| Formula | Symmetry | Case | Functional | Remark | Result | measured |
|---|---|---|---|---|---|---|
| Y6Rh2Al | Immm | - | r2SCAN | - | imaginary dielectric function ε$_{2}$ (interband only) at 3 eV 11; imaginary dielectric function ε$_{2}$ (interband only) at 5 eV 5.8 | - |
| C$_{20}$H$_{24}$CuN$_{18}$O$_{8}$ | P-1 | - | r2SCAN+rVV10 | - | C$_{24}$ 0.4 GPa; C$_{25}$ 1.7 GPa; C$_{26}$ -0.3 GPa; C$_{34}$ -0.6 GPa; C$_{35}$ 0.2 GPa; C$_{36}$ -1.3 GPa | - |
| Ba$_{2}$AuZrS$_{5}$ | Cmc2$_{1}$ | - | r2SCAN+rVV10 | - | computed E$_{gap}$ with SO coupling 0.00 eV | - |
| Hf2TaPt6 | Cmcm | - | r2SCAN | - | bulk elastic modulus 220 GPa | - |
| MgFe2Rh3 | P4/mmm | - | r2SCAN + spin-orbit coupling | - | spin contribution to the magnetization 1.28 T | - |
| antiperovskite Ti$_{3}$InC | - | - | r2SCAN | - | imaginary dielectric function ε$_{2}$ (interband only) at 3 eV 12; imaginary dielectric function ε$_{2}$ (interband only) at 5 eV 12 | - |
| fcc Pt(111) on top of cubic CdTe(111)B, coincidence cell 3 | - | - | r2SCAN+rVV10 | - | smallest cross-interface atomic separation 2.63 Å; potential step due to the interface dipole 0.843 eV | - |
| Nb$_{3}$SBr$_{4}$Cl$_{3}$ | P3m1 | - | a photodiode's simulation (drift-diffusion, with HSE06's gap and AMSET on r2SCAN's bands) | - | photodetector bandwidth 0.15 GHz; bandwidth-efficiency product 0.15 GHz; saturation photocurrent per unit area 5.0 A/cm²; QE (λ = 355 nm) 100 % | - |
| Sr$_{4}$N$_{2}$IF | R-3m | - | r2SCAN | - | E$_{f}$ -1.67 eV per atom | - |
| Ag$_{3}$P$_{2}$S$_{8}$ | P-3m1 | - | r2SCAN+rVV10 | - | average Bader charge of Ag 0.60 e; average Bader charge of P 1.72 e; average Bader charge of S -0.66 e | - |
| PbHg$_{5}$S$_{4}$Se$_{2}$ | P3m1 | - | PET-OMat-S (machine-learned potential) | - | volume 29.5 Å^3/atom | - |
| PdCu$_{2}$Zn$_{4}$ | I4/mmm | - | r2SCAN | - | intraband plasma frequency 7.07 eV; Fermi velocity v$_{F}$ (rms) 9.60 ×10⁵ m/s; product of electrical resistivity ρ and carrier mean free path λ 9.78 ×10⁻¹⁶ Ω m²; lowest plasma frequency ω$_{p}$ 6.92 eV; ω$_{p}$,max 7.36 eV; ρλ along the most favorable axis 9.20 ×10⁻¹⁶ Ω m² | - |
| Dy-Au-Al compound DyAu₃Al₇ | R3̄c, No. 167 | - | r2SCAN | - | mean Bader basin volume V$_{Bader}$ of Dy 16.9 Å^3; mean Bader basin volume V$_{Bader}$ of Au 36.0 Å^3; mean Bader basin volume V$_{Bader}$ of Al 10.1 Å^3 | - |
| CsBa$_{2}$SnS$_{4}$Cl | I4/mcm | - | r2SCAN+rVV10 | - | average Bader charge of Cs 0.82 e; average Bader charge of Ba 1.52 e; average Bader charge of Sn 1.60 e; average Bader charge of S -1.16 e; average Bader charge of Cl -0.83 e | - |
| La$_{2}$IrSn$_{8}$ | P4/mmm | - | r2SCAN | - | spectral width of the indefinite-permittivity range 0.00 eV; mean interband ε″ (800–2500 nm) 62 | - |
| Sr$_{2}$ScSbO$_{6}$ | P2$_{1}$/c | at T = 600 K | r2SCAN | - | a-axis lattice thermal conductivity of a single 100 nm grain 1.8 W m⁻¹ K⁻¹; b-axis κ$_{ph}$ within one 100 nm crystallite 1.9 W m⁻¹ K⁻¹; lattice contribution to the thermal conductivity along c within one grain of size 100 nm 1.7 W m⁻¹ K⁻¹ | - |
| Sr3CoNbO7 | I41cd | - | r2SCAN+U | - | mean Bader basin volume V$_{Bader}$ of Sr 16.5 Å^3; mean Bader basin volume V$_{Bader}$ of Co 7.7 Å^3; mean Bader basin volume V$_{Bader}$ of Nb 8.8 Å^3; mean Bader basin volume V$_{Bader}$ of O 13.7 Å^3 | - |
| Y2CuAuO4 | P-6m2 | at 600 K | r2SCAN | - | phonon thermal conductivity (κ$_{ph}$) 4.7 W m⁻¹ K⁻¹; lattice contribution to thermal conductivity in the isotopically pure limit 4.7 W m⁻¹ K⁻¹; κ$_{L}$ at 100 nm grain size 3.4 W m⁻¹ K⁻¹; lattice contribution to the thermal diffusivity 1.9 mm²/s; isochoric heat capacity per unit volume 2.46 MJ/(m³ K); heat-capacity-weighted anharmonic phonon linewidth as a percentage of frequency 4.7 | - |
| NiTiO3 | P1 | - | r2SCAN+U | - | shear modulus of elasticity 91.7 GPa; Young's modulus of elasticity 239 GPa; Poisson ratio (ν) 0.30; ρ 5.07 g/cm^3; bulk modulus 199 GPa; universal anisotropy index (5G_V/G$_{R}$ + K$_{V}$/K$_{R}$ − 6) 0.06 | NiTiO3 (hexagonal, R-3): density = 5 g/cm³ (298 K) |
| Ca$_{2}$Pd$_{4}$Bi$_{3}$ | Cmce | - | r2SCAN | - | ratio of absorption cross-section to particle volume for a small sphere suspended in water at wavelengths of 400 to 700 nm 21 μm²/μm³; ratio of absorption cross-section to particle volume for a small sphere suspended in water at wavelengths of 700 to 1350 nm 6.1 μm²/μm³ | - |
| BaMn$_{3}$(P$_{2}$O$_{7}$)$_{2}$ | P2$_{1}$/c | - | r2SCAN+U | - | E$_{f}$ -2.63 eV per atom | - |
| Cu$_{2}$ZnIn$_{2}$S$_{5}$ | Cm | point defect $\mathrm{N_{S}}$, 2a site at (0.3, 0, 0.53) | r2SCAN with HSE06 band edges | - | trap level E$_{t}$ − E$_{v}$ (0/−) 0.09 eV; trap depth E$_{c}$ − E$_{t}$ (0/−) 1.07 eV | - |
| Hf$_{0.938}$Nb$_{0.062}$O$_{2}$ | P2$_{1}$/c | random solid solution | r2SCAN | - | E$_{f}$ -3.73 eV per atom | - |
| Ta$_{6}$MoPt | I4/mmm | - | r2SCAN | - | E$_{f}$ -0.27 eV per atom | - |
| Ba$_{4}$CaCu$_{2}$O$_{6}$(CO$_{3}$) | Amm2 | - | r2SCAN | - | shear modulus of elasticity 35.5 GPa; Young's modulus of elasticity 93.1 GPa; Poisson ratio (ν) 0.31; ρ 5.33 g/cm^3; bulk modulus 81.5 GPa; universal anisotropy index (5G_V/G$_{R}$ + K$_{V}$/K$_{R}$ − 6) 1.7 | - |
| NiTa2F12 | P-1 | - | r2SCAN+U+rVV10 | - | conduction-band effective mass at 10° from the a axis 11 mₑ; effective electron mass at 19° to the ab-plane normal 41 mₑ | - |
| InGaZnO$_{4}$ | P2/m | $\mathrm{Si_{Ga}}$-$\mathrm{V_{Ga}}$, modeled as an ordered alloy | r2SCAN | Si_Ga–v_Ga can rearrange into a lower defect | metastable trap level E$_{t}$ − E$_{v}$ (0/−) 0.33 eV; metastable trap level E$_{t}$ − E$_{v}$ (−/2−) 0.77 eV | - |
| LaPd$_{2}$P | Cmcm | - | r2SCAN | - | ratio of absorption cross-section to particle volume for a small sphere suspended in water at wavelengths of 400 to 700 nm 16 μm²/μm³; ratio of absorption cross-section to particle volume for a small sphere suspended in water at wavelengths of 700 to 1350 nm 9.4 μm²/μm³ | - |
| ordered PbSe$_{0.5}$Te$_{0.5}$ | P-6m2 | - | r2SCAN | - | ρ 6.511 g/cm^3; ⟨d$_{NN}$⟩ 3.069 Å; a-axis length 5.386 Å; unit-cell parameter c 18.91 Å; mean distance between the lead site and the 4 closest atoms 3.101 Å | - |
| Nb$_{2}$PS$_{10}$ | P2$_{1}$2$_{1}$2 | - | r2SCAN+rVV10 | - | shear modulus of elasticity 11.8 GPa; Young's modulus of elasticity 28.6 GPa; Poisson ratio (ν) 0.21; ρ 2.76 g/cm^3; bulk modulus 12.5 GPa; universal anisotropy index (5G_V/G$_{R}$ + K$_{V}$/K$_{R}$ − 6) 2.5 | - |
| Nd$_{2}$InTl | P4/mmm | - | PBEsol+U | - | magnetic moment 2.10 μB/atom | - |
| V$_{4}$Mo$_{2}$Al$_{3}$C$_{3}$ | C2/c | - | r2SCAN | - | computed bandgap energy 0.00 eV | - |